Calculated properties

BaAu3Sn4 [P4/mmm] was studied in r²SCAN, where its plasma frequency equals 4.82 eV, its rms Fermi velocity equals 8.20 ×10⁵ m/s, its resistivity times mean free path equals 19.2 ×10⁻¹⁶ Ω m², its lowest plasma frequency equals 2.45 eV, its highest plasma frequency equals 5.65 eV and its resistivity times mean free path along best axis equals 14.4 ×10⁻¹⁶ Ω m².

rhombohedral Ag6MoF12 [R-3] was studied in r²SCAN, where its magnetic moment equals 0.00 μB/atom.